Computed values

| crystal | space group | theory | remark | result | expt. |
|---|---|---|---|---|---|
| AsBiLa2O6 | Cmc2_1 | r²SCAN | - | gap slope with pressure -37.6 meV/GPa; calculated gap slope with log volume 2.94 eV; calculated least direct gap slope with log volume 2.95 eV; hydrostatic bulk modulus 78.1 GPa | - |
| Mn2Nb2O7 (manganese niobium oxide) | C2/m | r2SCAN+U | - | gap slope with pressure -51.1 meV/GPa; calculated gap slope with log volume 4.79 eV; calculated least direct gap slope with log volume 3.93 eV; log moment slope with log volume 0.05; hydrostatic bulk modulus 93.7 GPa | - |
| Sr3CaS4 (strontium calcium sulfide) | P4/mmm | r2SCAN+rVV10 | - | gap slope with pressure -38.5 meV/GPa; calculated gap slope with log volume 2.16 eV; calculated least direct gap slope with log volume 2.16 eV; hydrostatic bulk modulus 56.1 GPa | - |
| AgSbSe3Sn | P2_1/m | r2SCAN+rVV10 | - | gap slope with pressure -68.5 meV/GPa; calculated gap slope with log volume 1.53 eV; calculated least direct gap slope with log volume 0.09 eV; hydrostatic bulk modulus 22.4 GPa | - |
| PdC10N2H10Cl2 | P-1 | r2SCAN+rVV10 | - | gap slope with pressure -0.4 meV/GPa; calculated gap slope with log volume 0.01 eV; calculated least direct gap slope with log volume -0.10 eV; hydrostatic bulk modulus 12.7 GPa | - |
| Sr3InCrO6 (strontium indium chromium oxide) | R-3c | r2SCAN+U | - | gap slope with pressure 29.4 meV/GPa; calculated gap slope with log volume -3.50 eV; calculated least direct gap slope with log volume -3.86 eV; log moment slope with log volume 0.11; hydrostatic bulk modulus 119 GPa | - |
| AgGeO5Sb | C2/c | r²SCAN | - | gap slope with pressure 26.5 meV/GPa; calculated gap slope with log volume -2.91 eV; hydrostatic bulk modulus 110 GPa | - |
| AsGaO6Sn | P-31c | r²SCAN | - | gap slope with pressure 57.7 meV/GPa; calculated gap slope with log volume -12.7 eV; calculated least direct gap slope with log volume -12.3 eV; hydrostatic bulk modulus 220 GPa | - |
| LuRuO4 (lutetium ruthenium oxide) | P2_1/c | r²SCAN | - | gap slope with pressure -2.5 meV/GPa; calculated gap slope with log volume 0.44 eV; calculated least direct gap slope with log volume 0.76 eV; log moment slope with log volume 0.35; hydrostatic bulk modulus 172 GPa | - |
| PdS2 (palladium sulfide) | C2/m | r2SCAN+rVV10 | - | gap slope with pressure -133 meV/GPa; calculated gap slope with log volume 4.48 eV; calculated least direct gap slope with log volume 5.13 eV; hydrostatic bulk modulus 33.8 GPa | - |
| Co6F11O | Cm | r2SCAN+U | - | gap slope with pressure -26.2 meV/GPa; calculated gap slope with log volume 3.10 eV; log moment slope with log volume 0.12; hydrostatic bulk modulus 118 GPa | - |
| double perovskite La2NaO6Ru | - | r²SCAN | - | gap slope with pressure -11.3 meV/GPa; calculated gap slope with log volume 1.30 eV; log moment slope with log volume 0.10; hydrostatic bulk modulus 115 GPa | - |
| double perovskite Ba2LuO6Ru | - | r²SCAN | - | gap slope with pressure -9.7 meV/GPa; calculated gap slope with log volume 1.49 eV; calculated least direct gap slope with log volume 1.52 eV; log moment slope with log volume 0.17; hydrostatic bulk modulus 154 GPa | - |
| Ag2NiGaF8 (silver nickel gallium fluoride) | P2/m | r2SCAN+U | - | gap slope with pressure -3.1 meV/GPa; calculated gap slope with log volume 0.13 eV; calculated least direct gap slope with log volume -1.47 eV; log moment slope with log volume -0.01; hydrostatic bulk modulus 40.8 GPa | - |
| I2LiO8V | P2_1/c | r²SCAN | - | gap slope with pressure -61.9 meV/GPa; calculated gap slope with log volume 2.57 eV; calculated least direct gap slope with log volume 2.50 eV; hydrostatic bulk modulus 41.5 GPa | - |
| Ni2O4Si | Fd-3m | r2SCAN+U | - | gap slope with pressure 7.0 meV/GPa; calculated gap slope with log volume -1.57 eV; calculated least direct gap slope with log volume -1.47 eV; log moment slope with log volume 0.04; hydrostatic bulk modulus 225 GPa | bulk modulus = 223 GPa (γ, spinel, powder, isothermal, assumed K' = 4.0, hydrostatic X-ray compression) |
| Sr2MgSnS5 (strontium magnesium tin sulfide) | Cmc2_1 | r²SCAN | - | gap slope with pressure -7.6 meV/GPa; calculated gap slope with log volume 0.32 eV; calculated least direct gap slope with log volume 0.32 eV; hydrostatic bulk modulus 41.8 GPa | - |
| HfTi2Pt4Sb4 (hafnium titanium platinum antimonide) | I-42m | r²SCAN | - | gap slope with pressure 1.6 meV/GPa; calculated gap slope with log volume -0.21 eV; calculated least direct gap slope with log volume -0.49 eV; hydrostatic bulk modulus 131 GPa | - |
| rock-salt CaSe | Fm-3m | r2SCAN+rVV10 | - | gap slope with pressure -44.8 meV/GPa; calculated gap slope with log volume 2.41 eV; calculated least direct gap slope with log volume 1.45 eV; hydrostatic bulk modulus 53.8 GPa | bulk modulus = 51 GPa |
| BiMgSc2O6 (bismuth magnesium scandium oxide) | R3 | r²SCAN | - | gap slope with pressure 1.1 meV/GPa; calculated gap slope with log volume -0.16 eV; calculated least direct gap slope with log volume -0.16 eV; log moment slope with log volume 0.41; hydrostatic bulk modulus 149 GPa | - |
| Ca6Bi2AsP | P21/c | r2SCAN+rVV10 | - | gap slope with pressure 57.3 meV/GPa; calculated gap slope with log volume -2.29 eV; calculated least direct gap slope with log volume -2.29 eV; hydrostatic bulk modulus 39.9 GPa | - |
| Ba2GeO2S2 | P21/m | r²SCAN | - | gap slope with pressure -99.3 meV/GPa; calculated gap slope with log volume 4.35 eV; calculated least direct gap slope with log volume 3.87 eV; hydrostatic bulk modulus 43.8 GPa | - |
| Ca2MgAs2 (calcium magnesium arsenide) | Cmc2_1 | r2SCAN+rVV10 | - | gap slope with pressure -73.3 meV/GPa; calculated gap slope with log volume 3.40 eV; calculated least direct gap slope with log volume 2.80 eV; hydrostatic bulk modulus 46.4 GPa | - |
| Sr3CuTa2O9 (strontium copper tantalum oxide) | C2/m | r²SCAN | - | gap slope with pressure -6.0 meV/GPa; calculated gap slope with log volume 0.93 eV; calculated least direct gap slope with log volume 0.89 eV; log moment slope with log volume -0.04; hydrostatic bulk modulus 155 GPa | - |
| C12H12Na2O14Rb2 | P-1 | r2SCAN+rVV10 | - | gap slope with pressure -58.1 meV/GPa; calculated gap slope with log volume 1.07 eV; calculated least direct gap slope with log volume 0.92 eV; hydrostatic bulk modulus 18.4 GPa | - |
| GaH8LiN4 | P2_1/c | r2SCAN+rVV10 | - | gap slope with pressure 137 meV/GPa; calculated gap slope with log volume -2.52 eV; calculated least direct gap slope with log volume -2.52 eV; hydrostatic bulk modulus 18.4 GPa | - |
| Ag2CO3 | P2_1/m | r²SCAN | - | gap slope with pressure 13.8 meV/GPa; calculated gap slope with log volume -0.64 eV; calculated least direct gap slope with log volume -0.61 eV; hydrostatic bulk modulus 46.3 GPa | - |
| Bi2SnF8 (bismuth tin fluoride) | C2/m | r²SCAN | - | gap slope with pressure 7.3 meV/GPa; calculated gap slope with log volume -0.56 eV; hydrostatic bulk modulus 77.1 GPa | - |
| BaErFe4O7 | C2 | r2SCAN+U | 4f levels left out; 4f moments left out | gap slope with pressure 9.3 meV/GPa; calculated gap slope with log volume -1.13 eV; calculated least direct gap slope with log volume -1.52 eV; log moment slope with log volume 0.10; hydrostatic bulk modulus 122 GPa | - |